DFT results

Formula & Symmetry & Functional & Result \\
\hline
monoclinic trichlorosulfonium hexachloroantimonate & C2/m, #12 & HSE06 & calculated smallest direct band-gap energy Eg,dir 2.95 eV; calculated band gap with SOC 2.94 eV; calculated smallest direct gap including spin–orbit coupling (SOC) 2.94 eV \\
trigonal Br6 Na1 Pu1 Y1 & P-31c, #163 & HSE06 & calculated smallest direct band-gap energy Eg,dir 1.46 eV \\
triclinic Ag1 Cl4 Pd1 & P-1, #2 & HSE06 & calculated smallest direct band-gap energy Eg,dir 1.35 eV \\
tetragonal sodium aluminum hydride & - & HSE06 & calculated smallest direct band-gap energy Eg,dir 5.93 eV \\